DFT results

Q: What does r²SCAN+rVV10 give for a palladium (001)/titanium dioxide (001) (anatase structure) stack (remark: this method failed a lab check: a work of adhesion's change between two substrates)?
A: The work of separation is 1.44 J/m², the work of adhesion (at most twice the metal's surface energy) is 1.44 J/m² and the contact angle is 108 degrees.

Task: estimate the r²SCAN+rVV10 result for trigonal gallium phosphate (10-12) on a monoclinic lanthanum oxyorthosilicate (010) substrate.
Answer: work of separation 1.51 J/m², shortest distance across 1.79 Å and interface dipole 1.64 eV

Q: What does r²SCAN+rVV10 give for tetragonal Sr<sub>4</sub>P<sub>2</sub>O (001) on a cubic silicon (100) substrate?
A: The work of separation is 1.42 J/m², the shortest distance across is 2.28 Å and the interface dipole is -1.74 eV.

Q: What does r²SCAN+rVV10 give for cubic potassium nickel trifluoride (100) on a tetragonal BST50 (110) [perovskite (100)] substrate?
A: The work of separation is 2.23 J/m², the shortest distance across is 1.96 Å and the interface dipole is 1.78 eV.

Q: What does r²SCAN+rVV10 give for tetragonal potassium tetrachloropalladate(II) (201) on a rhombohedral perovskite cesium germanium iodide (11-20) substrate?
A: The work of separation is 0.198 J/m², the shortest distance across is 2.86 Å and the interface dipole is -0.473 eV.

Task: estimate the r²SCAN+rVV10 result for hexagonal niobium nitride (10-10) on a rhombohedral indium monoselenide (0001) substrate (remark: this method failed a lab check: work of separation).
Answer: work of separation 0.31 J/m²

Q: What does r²SCAN+rVV10 give for R-3m RbErO2(0001) on Fm-3m CaO(100)?
A: The work of separation is 0.17 J/m², the shortest distance across is 3.57 Å and the interface dipole is -0.21 eV.

Task: estimate the r²SCAN+rVV10 result for orthorhombic Si<sub>2</sub>CN<sub>4</sub> (100) on a trigonal BaMg<sub>2</sub>Bi<sub>2</sub> (0001) substrate.
Answer: work of separation 1.03 J/m², shortest distance across 1.99 Å and interface dipole 1.19 eV

Task: estimate the r²SCAN+rVV10 result for cubic boron arsenide (110) on a tetragonal strontium peroxide (001) substrate.
Answer: work of separation 0.33 J/m², shortest distance across 2.90 Å and interface dipole 0.32 eV

Q: What does r²SCAN+rVV10 give for tetragonal Pd<sub>4</sub>Se (100) on an orthorhombic cesium peroxide (011) substrate (remark: this method failed a lab check: work of separation)?
A: The work of separation is 0.73 J/m².

Task: estimate the r²SCAN+rVV10 result for Im-3m Nb(110) on Fm-3m Co(111).
Answer: work of separation 4.78 J/m², shortest distance across 2.45 Å and contact potential -0.61 eV

Task: estimate the r²SCAN+rVV10 result for tetragonal zirconium monosulfide (001) on a tetragonal dicobalt boride (211) substrate.
Answer: work of separation 2.09 J/m², shortest distance across 2.38 Å and contact potential -1.66 eV

Task: estimate the r²SCAN+rVV10 result for Nowotny–Juza lithium zinc phosphide (110) on an orthorhombic silicon diselenide (010) substrate.
Answer: work of separation 0.240 J/m², shortest distance across 2.85 Å and interface dipole 0.159 eV

Q: What does r²SCAN+rVV10 give for monoclinic manganese phosphorus trisulfide (001) on an orthorhombic potassium cuprate(III) (110) substrate?
A: The work of separation is 0.212 J/m², the shortest distance across is 3.28 Å and the interface dipole is 0.585 eV.

Task: estimate the r²SCAN+rVV10 result for B1 lutetium nitride (100) on an orthorhombic zinc germanium nitride (010) substrate.
Answer: work of separation 1.28 J/m², shortest distance across 1.92 Å and interface dipole -1.44 eV

Task: estimate the r²SCAN+rVV10 result for trigonal platinum diselenide (0001) on a hexagonal Ti<sub>2</sub>AlC (0001) substrate.
Answer: work of separation 3.11 J/m², shortest distance across 2.43 Å and contact potential 0.12 eV

Q: What does r²SCAN+rVV10 give for cubic mercuric fluoride (110) on a cubic gallium phosphide (110) substrate?
A: The work of separation is 2.05 J/m² and the shortest distance across is 1.84 Å.

Task: estimate the r²SCAN+rVV10 result for bcc chromium (110) on a tetragonal copper dialuminide (211) substrate.
Answer: work of separation 3.95 J/m², shortest distance across 2.45 Å and contact potential 0.564 eV

Task: estimate the r²SCAN+rVV10 result for tetragonal silver hexafluorotantalate (001) on a triclinic HZO (001) [baddeleyite (001)] substrate.
Answer: work of separation 1.72 J/m², shortest distance across 1.89 Å and interface dipole 0.18 eV

Q: What does r²SCAN+rVV10 give for cubic lead sulfide (100) on an α-BaCu<sub>2</sub>Se<sub>2</sub> (100) substrate, lattice match 2?
A: The work of separation is 0.867 J/m², the shortest distance across is 2.21 Å and the interface dipole is -0.823 eV.

Q: What does r²SCAN+rVV10 give for tetragonal zirconium silicon sulfide (001) on a tetragonal Nb<sub>4</sub>O<sub>5</sub> (100) substrate?
A: The work of separation is 1.66 J/m², the shortest distance across is 2.30 Å and the contact potential is 0.58 eV.

Q: What does r²SCAN+rVV10 give for cubic vanadium nitride (100) on an orthorhombic antimony selenide (101) substrate (remark: this method failed a lab check: work of separation)?
A: The work of separation is 0.654 J/m².

Q: What does r²SCAN+rVV10 give for monoclinic aluminum niobate (001) on a cubic cadmium sulfide (100) substrate?
A: The work of separation is 0.50 J/m², the shortest distance across is 2.38 Å and the interface dipole is -0.61 eV.

Q: What does r²SCAN+rVV10 give for Fm-3m TiN(100) on Pm-3m SrHg(100)?
A: The work of separation is 0.959 J/m², the shortest distance across is 2.50 Å and the contact potential is -1.09 eV.

Q: What does r²SCAN+rVV10 give for cubic silicon (110) on an orthorhombic La<sub>3</sub>TaO<sub>7</sub> (001) substrate?
A: The work of separation is 1.86 J/m², the shortest distance across is 1.69 Å and the interface dipole is 2.24 eV.

Q: What does r²SCAN+rVV10 give for hexagonal close-packed osmium (0001) on a hexagonal ruthenium (0001) substrate?
A: The work of separation is 6.74 J/m², the shortest distance across is 2.65 Å and the contact potential is 0.382 eV.

Task: estimate the r²SCAN+rVV10 result for a palladium (001)/TaN-terminated ditantalum nitride (−12−11) (ε-Fe2N type) stack (remark: this method failed its lab check).
Answer: work of separation 4.61 J/m², work of adhesion (at most twice the metal's surface energy) 4.20 J/m² and contact angle 0 degrees

Q: What does r²SCAN+rVV10 give for cubic lanthanum monoselenide (100) on a cubic neodymium monoselenide (100) substrate?
A: The work of separation is 1.51 J/m², the shortest distance across is 2.98 Å and the contact potential is -0.233 eV.

Task: estimate the r²SCAN+rVV10 result for trigonal silicon ditelluride (0001) on a cubic zinc sulfide (110) substrate, lattice match 4 (remark: this method failed a lab check: work of separation).
Answer: work of separation 0.226 J/m²

Q: What does r²SCAN+rVV10 give for trigonal tantalum hemicarbide (0001) on a hexagonal Nb<sub>2</sub>AlC (0001) substrate?
A: The work of separation is 6.50 J/m², the shortest distance across is 3.04 Å and the contact potential is 0.216 eV.

Task: estimate the r²SCAN+rVV10 result for hexagonal molybdenum ditelluride (0001) on a rhombohedral alumina (0001) substrate.
Answer: work of separation 0.462 J/m², shortest distance across 2.98 Å and interface dipole -0.383 eV

Task: estimate the r²SCAN+rVV10 result for cubic potassium chloride (100) on a cubic antiperovskite Na<sub>3</sub>OCl (100) substrate.
Answer: work of separation 0.724 J/m², shortest distance across 2.55 Å and interface dipole -0.681 eV